Calculated properties

crystal & symmetry & case & method & remark & result \\
\hline
chlorothiazide form I (C7H6ClN3O4S2) & - & - & DFT-LDA & doubtful & reciprocal of the direction-averaged inverse hole effective mass 6.444 m₀ \\
Y3TeO7 & Cmcm, #63 & - & r2SCAN meta-GGA & - & visible transmittance T_vis at a film thickness of 10 nm 95 %; width of the energy range where the principal components of Re ε differ in sign 0.70 eV; average interband dielectric loss factor ε″ over the 800–2500 nm band 0.01 \\
calcium nickel tantalum oxide Ca2NiTaO6 & P2_1/m, #11 & - & r²SCAN+U & - & magnetization 0.10 T; spin polarization at the Fermi level 100 % \\
intermetallic CaCu4Ag & F-43m, #216 & - & r2SCAN meta-GGA & - & DOS(E_F) 0.45 per eV per atom \\
Al18AsN17 & Fmm2, #42 & - & HSE06 hybrid DFT & - & calculated E_gap with SO coupling 2.17 eV \\
Cu4TiSe4 & I-42m & holes & HSE06 + SOC & - & peak relaxation-time-normalized power factor at 300 K 16 ×10¹⁰ W/(m K² s); peak relaxation-time-normalized power factor at 600 K 41 ×10¹⁰ W/(m K² s); peak relaxation-time-normalized power factor at 900 K 56 ×10¹⁰ W/(m K² s) \\
intermetallic Sc6IrAg5 & Cmmm, #65 & - & r2SCAN meta-GGA & - & real part of the dielectric function at 633 nm -3.5; imaginary part of the dielectric constant at a wavelength of 633 nm 8.6 \\
SiO2(100) (I-42d)/cubic SrO(100) stack & - & - & r²SCAN+rVV10 & - & shortest interatomic distance across the interface 1.59 Å \\
hexagonal Nb2GaC(0001)/hexagonal ZnO(10-10) stack & - & - & r²SCAN+rVV10 with HSE06 band edges & this method failed a lab check: a barrier's change between two metals on one substrate & n-type Schottky barrier -0.04 eV; p-type Schottky barrier 2.56 eV \\
intermetallic Mg2In6Ga & C2/m, #12 & - & r2SCAN meta-GGA & - & volume-normalised absorption cross-section of a small spherical particle in water over 400–700 nm 4.7 μm²/μm³; volume-normalised absorption cross-section of a small spherical particle in water over 700–1350 nm 1.3 μm²/μm³ \\
1T-zirconium disulfide & P-3m1, #164 & v_S center, in the growth that favours it most & r²SCAN+rVV10 with HSE06 band edges & further charges may be stable & charge-state +2 formation energy (E_F at the VB maximum) -0.68 eV \\
Ca2CrHfO6 & P21/c & - & r²SCAN+U & - & Curie point T_c 37 K; magnetic transition temperature from mean-field theory (MFT) 52 K; Weiss constant θ 52 K; bandwidth of spin-wave excitations 34 meV; magnon stiffness 51 meV Å²; exchange constant A 0.36 pJ/m \\
SrFeO2Cl & C2/m, #12 & - & r²SCAN+U & - & electron effective mass m_e* along the a direction 20 m₀; electron effective mass along [010] 26 m₀ \\
rubidium strontium protactinium selenide Rb2SrPaSe4 & P2/m, #10 & - & HSE06 hybrid DFT & - & calculated band-gap energy 2.29 eV \\
Hf3Co2Cu & P4/mmm & - & r2SCAN meta-GGA & - & volume per atom 16.2 Å³/atom \\
rubidium yttrium telluride RbYTe2 & P6_3/mmc, #194 & - & r²SCAN+rVV10 & - & E above hull 0.0 meV atom⁻¹; atomisation energy per atom 4.20 eV/atom; crystallographic density D_x 4.85 g/cm3; formation energy with SOC -1.649 eV/atom \\
intermetallic Hf2Co3Zn & R-3m, #166 & - & r2SCAN meta-GGA & - & interband contribution to ε_2 at 0.5 eV 66; interband contribution to ε_2 at 0.75 eV 50; interband contribution to ε_2 at 1 eV 37; interband contribution to ε_2 at 1.25 eV 36; interband contribution to ε_2 at 1.5 eV 30; interband contribution to ε_2 at 2 eV 24 \\
Hf2FeCo2IrAl2 & P-4m2, #115 & - & r2SCAN meta-GGA & - & logarithmic derivative of the magnetic moment with respect to volume 3.34; bulk modulus 170 GPa \\
cobalt palladium platinum oxide CoPdPt2O6 & Cmmm, #65 & (021) slab, 2 O termination above O & r²SCAN+U & - & γ_surf 1.44 J m-2 \\
rubidium silver manganese chloride RbAgMnCl4 & P2_1/m, #11 & - & r²SCAN+U+rVV10 & - & separation of the two highest valence bands in the VBM spin channel 0.15 eV \\
strontium manganese antimonide SrMn4Sb12 & Im-3, #204 & - & r2SCAN meta-GGA & - & G-modulus 29.2 GPa; tensile modulus 71.5 GPa; Poisson ratio (ν) 0.23; crystallographic density D_x 6.57 g/cm3; bulk modulus 43.4 GPa; universal anisotropy factor A_U 0.30 \\
zirconium lead oxide Zr3PbO & Cmcm, #63 & - & the RPA on formation and cohesion (on r²SCAN's orbitals) & from hcp Zr & RPA energy of formation ΔE_f -1.24 eV/atom \\
intermetallic Pd2Zn5 & C2/c, #15 & - & r2SCAN meta-GGA & - & real part of the dielectric function at 633 nm -14; imaginary part of the dielectric constant at a wavelength of 633 nm 11 \\
strontium silver sulfide SrAg2S2 & I4_1/amd, #141 & -1% uniaxial strain along [110] & HSE06 hybrid DFT & - & volume per atom 24.2 Å³/atom \\
HfSn2S6 & R-3 & - & optB88-vdW & - & calculated band-gap energy 0.18 eV \\
Rb3Sn2I5Cl2 & I4/mmm, #139 & - & r²SCAN+rVV10 & - & formation energy from the elements -1.24 eV/atom \\
LaPtGeSi2 & I4mm, #107 & - & r2SCAN meta-GGA & - & minimum Pt–Si interatomic distance 2.42 Å; minimum Pt–Ge interatomic distance 2.53 Å; minimum La–Si interatomic distance 3.22 Å \\
copper indium aluminum oxide Cu2InAlO4 & P-3m1, #164 & - & HSE06 hybrid DFT & - & calculated band-gap energy 2.11 eV \\
intermetallic IrPt2 & I4/mmm, #139 & - & r2SCAN meta-GGA & - & formation energy from the elements 0.08 eV/atom \\
SrBiO2I & Cmcm, #63 & - & r²SCAN shifted to the HSE06 gap + SOC & - & refractive index along the a axis at 589 nm 2.26; n (E ∥ b, λ = 589 nm) 2.15; refractive index n in the crystallographic c direction at λ = 589 nm 2.28 \\
NaBS2O8 & P2/c & interstitial H & r²SCAN with HSE06 band edges & - & E_ZPL (hole capture, initial charge -1) 4.46 eV; reorganisation energy λ for hole capture by a centre of charge -1 2.71 eV; emission peak energy for radiative hole capture in charge state -1 1.76 eV; FWHM at 300 K of the luminescence from hole capture by a centre of charge -1 0.99 eV \\
lanthanum rhodium iridium boride La2Rh3Ir2B4 & Fmmm, #69 & - & r2SCAN meta-GGA & - & unscreened Drude plasma frequency ħω_p 2.73 eV; unscreened plasma energy (minimum over polarisation directions) 2.03 eV; lowest plasmon energy 13.22 eV; α_s (opaque sample) 48 %; visible transmittance T_vis at a film thickness of 10 nm 27 %; width of the energy range where the principal components of Re ε differ in sign 0.00 eV \\